DFT results

HISS predicts that beryllium substituting for platinum in Cr3Si-type Nb$_{3}$Pt (1 in 8) has a density of states within about 0.4 eV of the Fermi level of 0.645 states/eV per atom.